{"formula": "orthorhombic V2SiO4", "sg": "#65", "xc": "r²SCAN", "heat of formation [eV per atom]": -2.5}
{"formula": "orthorhombic Au6Ag5Cu", "sg": "#71", "xc": "PET-OMAD-S (machine-learned potential)", "heat of formation [eV per atom]": 0.0}
{"formula": "LaPdAg", "sg": "P-62m", "xc": "r²SCAN", "heat of formation [eV per atom]": -0.6}
{"formula": "monoclinic Ag2CdSiSeS3", "sg": "#8", "xc": "r2SCAN+rVV10", "heat of formation [eV per atom]": -0.5}
{"formula": "trigonal CsRbRhF6", "sg": "#156", "xc": "r²SCAN", "heat of formation [eV per atom]": -2.5}
{"formula": "triclinic Tl2HgReCl8", "sg": "#2", "xc": "r2SCAN+rVV10", "heat of formation [eV per atom]": -1.0}
{"formula": "hexagonal SrPd3Cu2", "sg": "#191", "xc": "r²SCAN", "heat of formation [eV per atom]": -0.4}
{"formula": "tetragonal CaY3", "sg": "#123", "xc": "r²SCAN", "heat of formation [eV per atom]": 0.1}
{"formula": "BaV2F6", "sg": "P-31m", "xc": "r²SCAN", "remark": "not the ground state", "heat of formation [eV per atom]": -3.4}
{"formula": "InGa3AsBi3", "sg": "R3m", "xc": "r²SCAN", "heat of formation [eV per atom]": -0.1}
{"formula": "orthorhombic Mg4NiO5", "sg": "#40", "xc": "r2SCAN+U", "heat of formation [eV per atom]": -2.6}
{"formula": "hexagonal BaPt2Cu3", "sg": "#191", "xc": "r²SCAN", "heat of formation [eV per atom]": -0.3}
{"formula": "tetragonal Ti8NiCu3", "sg": "#123", "xc": "r²SCAN", "heat of formation [eV per atom]": -0.2}
{"formula": "tetragonal Zr2WPt", "sg": "#123", "xc": "r²SCAN", "heat of formation [eV per atom]": -0.5}
{"formula": "monoclinic Ti10C9", "sg": "#15", "xc": "r²SCAN", "heat of formation [eV per atom]": -1.0}
{"formula": "Ni9PdSn2", "sg": "P4/mmm", "xc": "MACE-MPA-0 (machine-learned potential)", "heat of formation [eV per atom]": -0.1}
{"formula": "rhombohedral PaHTe2", "sg": "#160", "xc": "r2SCAN+rVV10", "heat of formation [eV per atom]": -0.9}
{"formula": "tetragonal GdAg2", "sg": "#139", "xc": "MACE-MPA-0 (a learned potential that was trained on PBE), at its own relaxed structure and not DFT's", "heat of formation [eV per atom]": -0.3}
{"formula": "orthorhombic Ti3HfNb2GeSi2", "sg": "#38", "xc": "r²SCAN", "heat of formation [eV per atom]": -0.7}
{"formula": "rhombohedral ordered In0.2Ga0.8N", "sg": "#160", "xc": "GGA-PBEsol", "heat of formation [eV per atom]": -0.4}
{"formula": "tetragonal CdSc2CSn", "sg": "#123", "xc": "BLYP", "heat of formation [eV per atom]": -0.4}
{"formula": "tetragonal ordered Ba2Mg0.5Cd0.5", "sg": "#123", "xc": "r²SCAN", "heat of formation [eV per atom]": -0.1}
{"formula": "Ag16Mg7SnO32", "sg": "I-4", "xc": "r²SCAN", "heat of formation [eV per atom]": -0.8}
{"formula": "orthorhombic MgSn2", "sg": "#70", "xc": "r²SCAN", "heat of formation [eV per atom]": 0.0}
{"formula": "cubic ZnNi3O4", "sg": "#221", "xc": "HSE", "heat of formation [eV per atom]": -1.5}
{"formula": "monoclinic Rb2UGeTe4", "sg": "#10", "xc": "r2SCAN+rVV10", "heat of formation [eV per atom]": -0.9}
{"formula": "hexagonal SrCe2N3", "sg": "#194", "xc": "r²SCAN", "heat of formation [eV per atom]": -1.5}
{"formula": "rhombohedral MoOs3Si4", "sg": "#146", "xc": "r²SCAN", "heat of formation [eV per atom]": -0.3}
{"formula": "cubic ZrOsCoGa", "sg": "#216", "xc": "PET-OMat-S (machine-learned potential)", "heat of formation [eV per atom]": -0.3}
{"formula": "orthorhombic Ba3Mg4Sn4", "sg": "#71", "xc": "r²SCAN", "heat of formation [eV per atom]": -0.6}
{"formula": "monoclinic silver indium disulfide", "sg": "#11", "xc": "r²SCAN", "heat of formation [eV per atom]": -0.5}
{"formula": "D019 MoIr3", "xc": "OFR2", "remark": "doubtful: it includes the strain energy of another functional's geometry", "heat of formation [eV per atom]": -0.3}